compound & space group & method & remark & magnetic moment [μB/formula unit] \\
\hline
Pb₃(PF₆)F₅ & Amm2, #38 & r²SCAN+rVV10 & - & 0.00 \\
GdPtGe & Pnma, #62 & r²SCAN & - & 0.00 \\
BaIn₃I₅ & Cmcm, #63 & r²SCAN+rVV10 & - & 0.00 \\
Na₂TlCeBr₆ & R3, #146 & r²SCAN+U & - & 1.0 \\
Si₃₁C & I4̄3m, #217 & r²SCAN & - & 0.00 \\
Cr₃Fe₃Ge₂ & P6̄m2, #187 & r²SCAN & another spin order may be lower & 6.85 \\
La₅Mg & P3̄m1, #164 & r²SCAN & - & 0.00 \\
YMnPO & P4/nmm, #129 & r²SCAN & - & 0.00 \\